First-principles data

| crystal | space group | method | remark | result |
|---|---|---|---|---|
| Li2CuCl3 | I4/mmm | HSE06 | - | volume of the conventional unit cell 203.0 Å³; number of atoms in the cell 12; volume per atom 16.92 Å³ |
| HfPt2Ni | P4/mmm | PBEsol | - | volume of the conventional unit cell (4 atoms) 59.21 Å³ |
| Ta2NbC3 | P63/mmc | r2SCAN | - | conventional cell volume 133.7 Å³; number of formula units Z 2 |
| Re2Mo2SSe7 | P3m1 | PBE+D3(BJ) | - | unit-cell volume 228.4 Å³; number of formula units Z 1 |
| FeAlNAs | P3m1 | PBE | not the ground state | unit cell volume (Z = 1) 63.13 Å³ |
| Pb4GeSi7 | P3m1 | PBEsol | - | conventional cell volume (12 atoms) 305.9 Å³ |
| CH7N7O4 | Pc | HSE06+D3 | - | unit cell volume (Z = 2) 347.6 Å³ |
| AlCo2 | Fd-3m | PET-OMat-S (machine-learned potential) | - | unit-cell volume 292.2 Å³; number of formula units Z 8 |
| W2MoO9 | P-3m1 | PBE | - | conventional cell volume 168.4 Å³; number of formula units Z 1 |
| CaLa3Pt2Si2 | P-1 | PBEsol | - | cell volume (16 atoms) 393.8 Å³; volume per atom 24.61 Å³ |
| Ga3NAs2 | I-4m2 | PET-OMat-S (machine-learned potential) | - | cell volume (Z = 2) 229.6 Å³; volume per atom 19.14 Å³ |
| Ti2W3 | R-3m | PET-OMAD-S (machine-learned potential) | - | cell volume (hexagonal axes) 234.1 Å³; number of formula units Z 3 |
| HfTa4C5 | I4/m | r2SCAN | - | unit-cell volume 226.7 Å³; number of formula units Z 2; volume per atom 11.33 Å³ |
| Ti4O5 | I4/m | TM | - | unit-cell volume 182.0 Å³; number of atoms in the cell 18 |
| Nb8Fe | Fmmm | MEAM (force field) | - | conventional cell volume 618.5 Å³; number of formula units Z 4 |
| RbSnAs | P6_3mc | r²SCAN+rVV10 | - | cell volume V 198.0 Å³; number of formula units Z 2 |
| ZrNbN2 | P-6m2 | PBE | - | volume of the unit cell 45.48 Å³; number of formula units Z 1 |
| RhTeBr | C2/m | PET-OMAD-S+D3(BJ) (machine-learned potential) | doubtful: it relaxed to a cell whose proportions differ from the given one's by over 8% | conventional cell volume 266.4 Å³; number of atoms in the cell 12; volume per atom 22.20 Å³ |
| zinc-blende GaSb | F-43m | PBE | - | volume of the conventional unit cell (8 atoms) 240.2 Å³ |
| TaMo7 | P4/mmm | EAM (force field) | - | cell volume (Z = 1) 126.8 Å³ |
| KYInTaO6 | P4mm | MACE-MPA-0+D3(BJ) (machine-learned potential) | - | volume of the unit cell (Z = 1) 135.3 Å³ |
| Mn3PtZn4 | Cmmm | SevenNet-l3i5 (machine-learned potential) | - | conventional cell volume 222.8 Å³; number of formula units Z 2 |
| KTlAg2S2 | P4/nmm | r2SCAN | - | volume of the conventional unit cell (12 atoms) 282.7 Å³ |
| Pb2BO3Br | P321 | LDA | - | unit cell volume 135.4 Å³; number of formula units Z 1 |